Calculated properties

With r²SCAN+rVV10 with HSE06 band edges, we obtain for O_{As} in As4 Ge1 Hg2 Si1 in I-4 (in the growth environment that most promotes this defect) a defect formation energy at the valence band maximum (q = +1) of 2.27 eV, a defect formation energy at the valence band maximum (q = 0) of 2.36 eV and a defect formation energy at the valence band maximum (q = -1) of 2.86 eV.
With r²SCAN with HSE06 band edges, we obtain for N on O's site in Ca3MgO4 in Cmmm (site 4h at 0.26 0 0.5, in the growth that favours it most) (remark: further charges may be stable) a defect formation energy at the valence band maximum (q = +2) of -0.91 eV, a defect formation energy at the valence band maximum (q = 0) of 1.34 eV and a defect formation energy at the valence band maximum (q = -1) of 3.79 eV.
With r²SCAN with HSE06 band edges, we obtain for V_{Sc} in In2 O9 Sc4 in P-3c1 (Wyckoff 4d, x = 1/3, y = 2/3, z = 0.31, chemical potentials most favourable to this defect) a defect formation energy at the valence band maximum (q = -3) of 10.45 eV.
Calculations on N on O's site in Sb2O3 in Pccn (site 8e at 0.15 0.06 0.86, in the growth that favours it most) with r²SCAN with HSE06 band edges yield a defect formation energy at the valence band maximum (q = +1) of 2.16 eV, a defect formation energy at the valence band maximum (q = 0) of 2.75 eV and a defect formation energy at the valence band maximum (q = -1) of 3.44 eV.
With r²SCAN+rVV10 with HSE06 band edges, we obtain for As_{Ge} in α-GeSe (in the growth environment that most promotes this defect) a defect formation energy at the valence band maximum (q = +1) of 0.31 eV, a defect formation energy at the valence band maximum (q = 0) of 1.36 eV and a defect formation energy at the valence band maximum (q = -1) of 2.17 eV.
Calculations on Al_{Ge} in Ge7 Si25 in P1 (Wyckoff 1a (1.0, 0.99, 0.25), at the chemical potential limit that most favors the defect) with r²SCAN with HSE06 band edges yield a defect formation energy at the valence band maximum (q = 0) of 1.01 eV and a defect formation energy at the valence band maximum (q = -1) of 1.04 eV.
With r²SCAN with HSE06 band edges, we obtain for Ho_{Y} in Ga2 O9 Y4 in P21/c (Wyck. 4e, frac. coords 0.24 0.62 0.72, defect's lowest-energy growth limit) (remark: further charges may be stable) a defect formation energy at the valence band maximum (q = 0) of 0.12 eV.
Calculations on Al_{Ti} in Ba1 O3 Ti1 in C2221 (Wyckoff 4a (0.03, 0, 0), at the chemical potential limit that most favors the defect) with r²SCAN with HSE06 band edges yield a defect formation energy at the valence band maximum (q = +1) of 0.78 eV and a defect formation energy at the valence band maximum (q = -1) of 1.85 eV.
With r²SCAN+rVV10 with HSE06 band edges, we obtain for Y_{Ba} in Ba1 Cu1 Te3 Y1 in Cmcm (in the growth environment that most promotes this defect) a defect formation energy at the valence band maximum (q = +1) of 0.36 eV and a defect formation energy at the valence band maximum (q = 0) of 1.49 eV.
Calculations on Al_{Zn} in Nb2 O8 Zn1 Zr1 in P2 (in the growth environment that most promotes this defect) with r²SCAN with HSE06 band edges (remark: further charges may be stable) yield a defect formation energy at the valence band maximum (q = +1) of -3.52 eV.
Calculations on Mg_{Ga} in Ag2 Ga1 In1 Se4 in I-4 (in the growth environment that most promotes this defect) with r²SCAN+rVV10 with HSE06 band edges yield a defect formation energy at the valence band maximum (q = 0) of 1.03 eV and a defect formation energy at the valence band maximum (q = -1) of 1.08 eV.
With r²SCAN with HSE06 band edges, we obtain for Mg_{Y} in Lu1 O6 Y3 in C2 (Wyckoff 4c, x = 0.0, y = 0.28, z = 0.25, in the chemical potential limit that most favors the defect) a defect formation energy at the valence band maximum (q = +1) of 1.92 eV, a defect formation energy at the valence band maximum (q = 0) of 2.35 eV and a defect formation energy at the valence band maximum (q = -1) of 3.40 eV.